Calculated properties

- ordered Mg$_{0.25}$Zn$_{0.75}$O [Cm]: CHGNet 0.3.0 (machine-learned potential) conventional cell volume (16 atoms) 197.8 Å³
- V$_2$O$_5$ [Cmmm]: PET-MAD-S 1.6 (machine-learned potential) conventional cell volume (14 atoms) 158.4 Å³
- LaGaAl$_2$Sb$_4$ [Cm]: PET-MAD-S 1.6 (machine-learned potential) conventional cell volume 491.8 Å³, number of atoms in the cell 16
- δ-Sb$_2$Te: r2SCAN+D3(BJ) conventional cell volume (9 atoms) 285.7 Å³